compound & space group & system & theory & remark & result \\
\hline
LaHI$_{2}$ & R3m, rhombohedral & - & r2SCAN+rVV10 & - & E_above_hull 0.0 meV atom⁻¹; crystal binding energy relative to isolated atoms 3.88 eV atom⁻¹; calculated density 5.46 g/cm3; DFT+SOC formation energy -1.504 eV atom⁻¹ \\
Mg$_{2}$Cu$_{2}$In & C2/m, monoclinic & - & DFT-r2SCAN & - & heat of formation -0.10 eV atom⁻¹ \\
YSc$_{2}$Pd$_{3}$ & P4/mmm, tetragonal & - & r2SCAN+D3(BJ) & - & heat of formation -0.92 eV atom⁻¹ \\
Ba$_{2}$GeBiAs & P2$_{1}$/m, monoclinic & - & r2SCAN+rVV10 & - & ρλ along the worst axis 287 ×10⁻¹⁶ Ω m² \\
BaPdIn$_{2}$Ge & I4mm, tetragonal & - & DFT-r2SCAN & - & average partial charge on barium by Bader partitioning 1.26 e; average partial charge on palladium by Bader partitioning -0.89 e; average partial charge on indium by Bader partitioning 0.19 e; average partial charge on germanium by Bader partitioning -0.75 e \\
sodium zinc phosphate & P2$_{1}$/c, monoclinic & Mn-for-Zn substitution (MnZn) & r2SCAN with HSE06 band edges & - & ZPL position for electron capture by a center of charge +1 4.18 eV; lattice reorganization energy λ (e⁻ capture, initial q = +1) 1.54 eV; mean phonon energy ħω for electron capture at q = +1 84 meV; classical energy barrier to non-radiative electron capture by the defect in charge state +1 1.13 eV; PL band maximum ħω_max for radiative capture of a CBM electron in charge state +1 2.64 eV; PL FWHM (300 K, electron capture, initial charge +1) 0.88 eV \\
CaCr$_{2}$Al$_{20}$ & Fd$\bar{3}$m, cubic & - & DFT-r2SCAN & - & upper limit of the phonon spectrum 417 cm^-1; mean vibrational frequency 238 cm^-1; Debye temperature from the mean phonon frequency 456 K; maximum phonon gap width Δω$_{max}$ 10 cm^-1; ZPVE 44.2 meV atom⁻¹; gravimetric heat capacity at constant volume (298 K) 0.745 kJ/(kg K) \\
TaMo$_{2}$ & I4/mmm, tetragonal & - & DFT-r2SCAN & - & shear elastic modulus 116 GPa; Young's modulus (Y) 302 GPa; Poisson's ratio 0.30; calculated density 12.6 g/cm3; B 253 GPa; Ranganathan–Ostoja-Starzewski anisotropy index 0.17 \\
MgB$_{2}$C$_{2}$ & Cmce, orthorhombic & vacant B site (VB), site 8f at 0 0.09 0.22, in the growth that favours it most & r2SCAN with HSE06 band edges & further charges may be stable & defect formation energy ΔH$_{D}$,q (q = +3, E$_{F}$ = E$_{V}$) 1.78 eV; defect formation energy ΔH$_{D}$,q (q = +2, E$_{F}$ = E$_{V}$) 2.51 eV; defect formation energy ΔH$_{D}$,q (q = +1, E$_{F}$ = E$_{V}$) 3.52 eV; defect formation energy ΔH$_{D}$,q (q = 0, E$_{F}$ = E$_{V}$) 4.34 eV; defect formation energy ΔH$_{D}$,q (q = -1, E$_{F}$ = E$_{V}$) 5.28 eV; defect formation energy ΔH$_{D}$,q (q = -2, E$_{F}$ = E$_{V}$) 6.97 eV \\
C$_{10}$H$_{10}$N$_{2}$O$_{4}$ & P2$_{1}$/c, monoclinic & - & r2SCAN+rVV10 & - & E_above_hull 317 meV atom⁻¹; crystal binding energy relative to isolated atoms 4.91 eV atom⁻¹; calculated density 1.45 g/cm3 \\
KC$_{2}$O$_{2}$N$_{5}$ & P2$_{1}$/c, monoclinic & - & DFT-r2SCAN & - & bulk modulus K 15 GPa \\
Ge$_{2}$TeS & P2$_{1}$/m, monoclinic & - & HSE06 + SOC & - & n$_{i}$ at 600 K 1.2e+16 per cm³; n$_{i}$ at 900 K 4.8e+17 per cm³ \\
Mn$_{3}$Sn$_{2}$ & Pnma, orthorhombic & - & DFT-r2SCAN & without LO-TO splitting & ω$_{max}$(Γ) 250 cm^-1 \\
Mg$_{3}$BeC$_{2}$ & Pn$\bar{3}$m, cubic & - & DFT-HSE06 & - & directionally averaged hole effective mass (harmonic mean) 0.375 m₀ \\
Ba$_{4}$CaSe$_{5}$ & R$\bar{3}$m, rhombohedral & - & r2SCAN+rVV10 & - & 1D u$_{rms}$(Ba) at 298 K 0.099 Å; 1D u$_{rms}$(Ca) at 298 K 0.108 Å; 1D u$_{rms}$(Se) at 298 K 0.102 Å \\
Ag2In2SeSTe2 & P1 & - & DFT-HSE06 & - & average volume per atom 30.1 Å³ per atom \\
Eu$_{2}$GeRuO$_{8}$ & P1, triclinic & - & DFT-r2SCAN & - & net magnetic moment μ 1.17 μB/atom \\
CuSbOSe & Aem2, orthorhombic & - & DFT-r2SCAN & - & V$_{zz}$(Se) 13.5 ×10²¹ V/m²; Se-site field-gradient asymmetry parameter 0.38 \\
ScNi$_{6}$Al$_{6}$ & Immm, orthorhombic & - & DFT-r2SCAN & - & plasma energy ħω_p 3.49 eV; √⟨v_F²⟩ 3.35 ×10⁵ m/s; ρλ 15.7 ×10⁻¹⁶ Ω m²; smallest intraband plasma frequency 2.50 eV; maximum Drude plasma frequency 4.82 eV; product of resistivity and electron mean free path along the most favourable axis 9.40 ×10⁻¹⁶ Ω m² \\
Mg3HgTe4 & P-43m & interstitial H, in the growth that favours it most & r2SCAN+rVV10 with HSE06 band edges & - & defect formation energy ΔH$_{D}$,q (q = +1, E$_{F}$ = E$_{V}$) 0.55 eV; defect formation energy ΔH$_{D}$,q (q = -1, E$_{F}$ = E$_{V}$) 3.19 eV \\
SrIr$_{3}$Zn$_{2}$ & P6/mmm, hexagonal & - & DFT-r2SCAN & - & real relative permittivity (n² − k²) at 633 nm -9.4; imaginary part of the dielectric function at 633 nm 27 \\
Rb$_{4}$Na$_{2}$BiSb & P$\bar{6}$m2, hexagonal & - & r2SCAN+rVV10 & - & E_above_hull 1 meV atom⁻¹; crystal binding energy relative to isolated atoms 1.90 eV atom⁻¹; calculated density 3.60 g/cm3; DFT+SOC formation energy -0.526 eV atom⁻¹ \\
Ba$_{2}$CaBi$_{2}$CuF$_{14}$ & C2/c, monoclinic & - & DFT-r2SCAN & - & separation of the two highest valence bands in the VBM spin channel 0.00 eV; E$_{VBM}$ − E$_{VBM}$(opposite spin) 0.61 eV \\
In6S7 & P21/m & - & r2SCAN's bands fitted to HSE06's (with spin-orbit coupling) & - & band gap used in the calculation (HSE06 with spin-orbit coupling) 0.81 eV \\